Simulation summary

crystal & method & remark & vibrational entropy at 300 K [k_B per atom] & zero-point energy [meV/atom] \\
\hline
non-crystalline W–Ni–B–P (33 at.% W, 25 at.% Ni, 17 at.% B and 25 at.% P) & r²SCAN & a learned potential made the glass & 3.20 & 49.5 \\
non-crystalline SiBC (atomic ratio Si:B:C = 34:44:22, ρ = 2.098 g/cm³) & r2SCAN+rVV10 & a learned potential made the glass; the alloy has partly unmixed & 1.46 & 96.9 \\
non-crystalline aluminum silicon titanium barium oxide (Si/(Al+Si+Ti+Ba) = 0.35, Ti/(Al+Si+Ti+Ba) = 0.11, Ba/(Al+Si+Ti+Ba) = 0.07) & r2SCAN+rVV10 & a learned potential made the glass & 1.84 & 91.9 \\
non-crystalline Ge–Te–Se (20 at.% Ge, 38 at.% Te and 42 at.% Se) & r2SCAN+rVV10 & a learned potential made the glass & 5.35 & 23.7 \\
non-crystalline boron yttrium oxide (B$_{0.68}$Y$_{0.32}$O$_{1.5}$) & r2SCAN+rVV10 & a learned potential made the glass & 1.79 & 108 \\
a-Ni–La–P (82 at.% Ni, 12 at.% La and 6 at.% P) & r²SCAN & a learned potential made the glass & 4.03 & 32.9 \\
amorphous La oxynitride with 21% N & r2SCAN+rVV10 & a learned potential made the glass & 3.40 & 45.3 \\
non-crystalline P–Te–Se (5 at.% P, 25 at.% Te and 70 at.% Se) & r2SCAN+rVV10 & a learned potential made the glass & 5.46 & 23.6 \\
amorphous Al57Si23Mg20 oxide & r2SCAN+rVV10 & a learned potential made the glass & 1.67 & 91.8 \\
amorphous In77Ga17Sn6 oxide & r2SCAN+rVV10 & a learned potential made the glass & 2.62 & 62.1 \\
non-crystalline zinc gallium tin oxide (Ga/(Zn+Ga+Sn) = 0.39, Sn/(Zn+Ga+Sn) = 0.08) & r2SCAN+rVV10 & a learned potential made the glass & 2.57 & 64.4 \\
amorphous Ge35S65 & r2SCAN+rVV10 & a learned potential made the glass & 3.69 & 42.2 \\
amorphous Se & r2SCAN+rVV10 & a learned potential made the glass & 5.46 & 23.8 \\
non-crystalline Si–C–O–H (28 at.% Si, 57 at.% C, 10 at.% O and 5 at.% H, ρ = 2.458 g/cm³) & r2SCAN+rVV10 & a learned potential made the glass & 1.177 & 131 \\
non-crystalline zinc silicon tin oxide (Si/(Zn+Si+Sn) = 0.17, Sn/(Zn+Si+Sn) = 0.08) & r2SCAN+rVV10 & a learned potential made the glass & 2.56 & 68.9 \\
non-crystalline silicon boron zinc lanthanum oxide (B/(Si+B+Zn+La) = 0.25, Zn/(Si+B+Zn+La) = 0.16, La/(Si+B+Zn+La) = 0.12) & r2SCAN+rVV10 & a learned potential made the glass & 2.01 & 98.6 \\
non-crystalline ITO (Sn:In = 62:38) & r2SCAN+rVV10 & a learned potential made the glass & 2.48 & 66.0 \\
non-crystalline silicon boron potassium oxide (B/(Si+B+K) = 0.25, K/(Si+B+K) = 0.25) & r2SCAN+rVV10 & a learned potential made the glass & 2.09 & 99.9 \\
non-crystalline Ge–As–Se–S (23 at.% Ge, 7 at.% As, 39 at.% Se and 31 at.% S) & r2SCAN+rVV10 & a learned potential made the glass & 4.37 & 34.4 \\
non-crystalline lead barium bismuth oxide (Ba/(Pb+Ba+Bi) = 0.4, Bi/(Pb+Ba+Bi) = 0.1) & r2SCAN+rVV10 & a learned potential made the glass & 4.17 & 39.3 \\
non-crystalline Ge–Si–Se (25 at.% Ge, 11 at.% Si and 64 at.% Se) & r2SCAN+rVV10 & a learned potential made the glass & 4.57 & 32.0 \\
a-Fe–B–P (74 at.% Fe, 8 at.% B and 18 at.% P) & r²SCAN & a learned potential made the glass & 3.19 & 44.4 \\